First-principles data

r2SCAN+U predicts that Ra2CoMoO6 (Fm-3m) has a maximum sphere-projected spin moment of 2.66 Bohr magnetons.
HSE06 predicts that a (110)-oriented surface of tetragonal LiCaUF8 (I-4, #82) (outermost layer F, subsurface F and F, from the bulk band edges) has a valence band maximum below the vacuum level of 9.81 eV.
r2SCAN+rVV10 predicts that trigonal Sc7Zr3S12 (P-3, #147) has an incompressibility of 93 GPa.
r2SCAN predicts that orthorhombic Zr2TiIr3 (Immm, #71) has a worst-axis resistivity scaling figure of merit ρ0 × λ of 44.7 ×10⁻¹⁶ Ω m².
HSE06 + SOC gives mobile electrons in triclinic SrLaTa2O3N3 (P1, #1) a Seebeck coefficient (1e+18 cm⁻³ doping, 300 K) of -468 μV/K, a Seebeck coefficient (1e+19 cm⁻³ doping, 300 K) of -274 μV/K, a Seebeck coefficient (1e+20 cm⁻³ doping, 300 K) of -112 μV/K and a Seebeck coefficient (1e+21 cm⁻³ doping, 300 K) of -37 μV/K.
r2SCAN+U shifted to the HSE06 gap gives orthorhombic K3WF8 (Cmc2_1, #36) a theoretical optical absorption onset relative to Eg of 1.61 eV, an E_onset (direct absorption, α = 10/μm) of 6.22 eV, an optical absorption coefficient for vertical transitions at a wavelength of 589 nm of 0.32 per μm and a η_max of an ideal 0.5 μm thick solar cell (direct transitions only) of 0.7 %.
r2SCAN+rVV10 shifted to the HSE06 gap predicts that triclinic CsPaH2Cl8 (P-1, #2) has a RI at 589 nm (vibration direction 25° from a) of 1.76, a RI at 589 nm (vibration direction 23° from b) of 1.77 and a refractive index (589 nm, 29° from c) of 1.81.
HSE06 predicts that monoclinic Ag2Mg3Cl8 (C2/m, #12) has a theoretical band gap of 4.61 eV.